PET-OMat-S (machine-learned potential) run on tetragonal Pb2CGe (P-4m2) finished: unit cell volume (Z = 1) = 104.2 Å³, volume per atom = 26.06 Å³
GGA-PBEsol run on hexagonal Ti5Ta intermetallic (P-62m) finished: unit cell volume = 101.2 Å³, number of atoms in the cell = 6, volume per atom = 16.87 Å³
r²SCAN run on monoclinic TaSiO4 (C2/m) finished: unit cell volume = 687.8 Å³, number of atoms in the cell = 48, volume per atom = 14.33 Å³
MACE-MPA-0+D3(BJ) (machine-learned potential) run on monoclinic indium hafnium oxide In2Hf2O7 (C2/m) finished: unit cell volume (Z = 2) = 335.9 Å³, volume per atom = 15.27 Å³
GGA-PBE run on cubic Ca3GeP (Pm-3m) finished: unit cell volume = 156.5 Å³, number of formula units Z = 1
r2SCAN+rVV10 run on rhombohedral thallium niobium selenide Tl11Nb8Se16 (R3m) finished: unit cell volume (hexagonal axes, Z = 3) = 2591 Å³
GGA-PBEsol run on orthorhombic praseodymium aluminum germanide Pr2AlGe4 (Pnma) finished: unit cell volume = 600.6 Å³, number of formula units Z = 4, volume per atom = 21.45 Å³
GGA-PBE run on orthorhombic potassium silver arsenide K2AgAs (Cmcm) finished: unit cell volume = 492.7 Å³, number of formula units Z = 4, volume per atom = 30.79 Å³
HSE12s run on orthorhombic MoAl2 intermetallic (Cmmm) finished: unit cell volume = 178.6 Å³, number of formula units Z = 4, volume per atom = 14.88 Å³
rev-vdW-DF2 run on LiMgPtSb (F-43m) finished: unit cell volume = 275.8 Å³, number of atoms in the cell = 16
PBEsol+D3 run on cubic Cd4SeS3 (P-43m) finished: unit cell volume = 200.4 Å³, number of formula units Z = 1
r²SCAN run on tetragonal Ca2Ni4ZnGa3 intermetallic (P-4m2) finished: unit cell volume (10 atoms) = 163.5 Å³, volume per atom = 16.35 Å³
r2SCAN+rVV10 run on monoclinic cesium indium plutonium selenide CsInPuSe3 (P21/m) finished: unit cell volume (12 atoms) = 409.3 Å³
r2SCAN+rVV10 run on orthorhombic zirconium molybdenum silicide ZrMo2Si6 (C222) finished: unit cell volume (Z = 2) = 256.6 Å³
PET-MAD-S 1.6 (machine-learned potential) run on spinel MgIn2O4 (Fd-3m) finished: unit cell volume = 713.9 Å³, number of atoms in the cell = 56
r2SCAN+rVV10 run on Sc5GeTe5 (C2/m) finished: unit cell volume (22 atoms) = 576.8 Å³, volume per atom = 26.22 Å³